First-principles data

Crystal & Space group & Functional & Absorption of a small sphere in water (400 to 700 nm) [μm²/μm³] & Absorption of a small sphere in water (700 to 1350 nm) [μm²/μm³] \\
\hline
SrLaNi2Sn4 & Amm2 & DFT-r2SCAN & 16 & 8.2 \\
monoclinic Y$_6$SeS$_5$ & C2/m & DFT-r2SCAN & 61 & 3.4 \\